{"compound": "B6P", "space_group": "R-3m", "system": "B vacancy, site 18h at 0.1 0.9 0.38", "method": "r2SCAN with HSE06 band edges", "luminescence band width at room temperature for capture of a hole by the defect with charge -1 [eV]": 0.34}
{"compound": "wolframite InNbO4", "system": "Yb(In) defect", "method": "r2SCAN with HSE06 band edges", "luminescence band width at room temperature for capture of a hole by the defect with charge -1 [eV]": 0.47}
{"compound": "YVO4", "space_group": "I41/amd", "system": "interstitial H", "method": "r2SCAN with HSE06 band edges", "luminescence band width at room temperature for capture of a hole by the defect with charge 0 [eV]": 0.75}
{"compound": "rhombohedral Ba3 Na1 O6 Ta1", "space_group": "No. 167", "system": "Ta(Na) defect", "method": "r2SCAN with HSE06 band edges", "remark": "further charges may be stable", "luminescence band width at room temperature for capture of a hole by the defect with charge +3 [eV]": 0.63}
{"compound": "cubic Hf1 O1 S1", "space_group": "No. 198", "system": "V(Hf) defect", "method": "r2SCAN with HSE06 band edges", "remark": "further charges may be stable", "emission FWHM at room temperature for electron capture in charge state -3 [eV]": 0.46}
{"compound": "orthorhombic In1 Mg2 N4 Sb1", "space_group": "No. 31", "system": "V(Sb) defect", "method": "r2SCAN with HSE06 band edges", "remark": "further charges may be stable", "emission FWHM at room temperature for electron capture in charge state +3 [eV]": 0.48}
{"compound": "monoclinic O6 Si2 Ti1", "space_group": "No. 15", "system": "Mn(Ti) defect", "method": "r2SCAN with HSE06 band edges", "remark": "further charges may be stable", "luminescence band width at room temperature for capture of a hole by the defect with charge -1 [eV]": 0.72}
{"compound": "Na2Ga2GeO6", "space_group": "C2/m", "system": "Ga on Na's site", "method": "r2SCAN with HSE06 band edges", "remark": "further charges may be stable", "luminescence band width at room temperature for capture of a hole by the defect with charge 0 [eV]": 0.68}
{"compound": "monoclinic Bi1 S2", "space_group": "No. 12", "system": "V(S) defect, site 4i at 0.42 0 0.47", "method": "r2SCAN+rVV10 with HSE06 band edges", "luminescence band width at room temperature for capture of a hole by the defect with charge -2 [eV]": 0.39}
{"compound": "rhombohedral ordered Ga0.5Al0.5P", "space_group": "No. 160", "system": "V(Al) defect", "method": "r2SCAN with HSE06 band edges", "emission FWHM at room temperature for electron capture in charge state +3 [eV]": 0.25}
{"compound": "rhombohedral In6 Mo1 O12", "space_group": "No. 148", "system": "V(Mo) defect", "method": "r2SCAN with HSE06 band edges", "luminescence band width at room temperature for capture of a hole by the defect with charge -2 [eV]": 0.56}
{"compound": "CaFe2O4-type BaLa2O4", "system": "Ba(La) defect, site 4c at 0.08 0.25 0.39", "method": "r2SCAN with HSE06 band edges", "emission FWHM at room temperature for electron capture in charge state 0 [eV]": 0.54}
{"compound": "monoclinic As2 Ba1 O6", "space_group": "No. 15", "system": "N(O) defect, site 8f at 0.18 0.38 0.04", "method": "r2SCAN with HSE06 band edges", "emission FWHM at room temperature for electron capture in charge state 0 [eV]": 0.73}
{"compound": "tetragonal perovskite BaTiO3", "system": "La(Ti) defect", "method": "hybrid DFT (HSE06)", "remark": "further charges may be stable; By its imaginary polar vibration the perfect crystal would distort at 0 K, and these numbers are for the undistorted form", "emission FWHM at room temperature for electron capture in charge state 0 [eV]": 0.70}
{"compound": "triclinic ordered Hf0.875Zr0.125O2", "space_group": "No. 1", "system": "Hf(i) defect", "method": "r2SCAN with HSE06 band edges", "luminescence band width at room temperature for capture of a hole by the defect with charge +3 [eV]": 0.70}
{"compound": "monoclinic N3 Sc1 W1", "space_group": "No. 11", "system": "Sc(i) defect", "method": "r2SCAN with HSE06 band edges", "remark": "further charges may be stable", "luminescence band width at room temperature for capture of a hole by the defect with charge +2 [eV]": 0.34}